According to DFT-HSE06, a complex of a fluorine interstitial defect and a phosphorus atom occupying a silicon lattice site in alpha-quartz SiO2 (remark: P_Si–F_i(0) is lower with its parts further apart; F_i can rearrange into a lower defect) has a binding energy of the complex (P(Si)^{+1} + F(i)^{-1} ⇌ (P(Si)–F(i))^{0}, positive = bound) of 1.12 eV.
According to DFT-r2SCAN, a complex of a zinc atom occupying an indium lattice site and a tin atom occupying an indium lattice site in zinc-blende InP in F-43m, no. 216 has a binding energy of the complex (Sn(In)^{+1} + Zn(In)^{-1} ⇌ (Sn(In)–Zn(In))^{0}, positive = bound) of 0.29 eV.
According to DFT-HSE06, a complex of an oxygen vacancy and a fluorine atom occupying an oxygen lattice site in HfSiO4 in I41/amd, no. 141 has a binding energy of the complex (Fermi energy at the valence band edge, positive = bound) of 0.27 eV, a binding energy of the complex (Fermi energy at mid-gap, positive = bound) of 0.48 eV and a binding energy of the complex (neutral defects, positive = bound) of 1.03 eV.
At the DFT-HSE06 level, a vacancy of Si next to interstitial H in Si2N2O in Cmc21 (remark: the host may rearrange around v_Si–H_i(-1); the host may rearrange around v_Si(-2); v_Si can rearrange into a lower defect) shows a binding energy of the complex (V(Si)^{-2} + H(i)^{+1} ⇌ (V(Si)–H(i))^{-1}, positive = bound) of 3.52 eV.